Calculated properties

| formula | theory | remark | pressure [GPa] |
|---|---|---|---|
| glassy B0.565C0.435:H (15 at.% H, 2.484 g/cm3) | r²SCAN+rVV10 | a learned potential made the glass; the glass is under strong stress | 10.8 |
| amorphous Si51H49 at 1.760 g/cm³ | r²SCAN+rVV10 | a learned potential made the glass | 2.4 |